First-principles data

r2SCAN+rVV10 run on ZnSb₂O₆(100)/TiO₂(100) (P4₂/mnm) finished: separation work = 2.73 J/m², shortest nearest-neighbour distance across the interface = 1.91 angstrom, interface dipole (ID) = 0.617 eV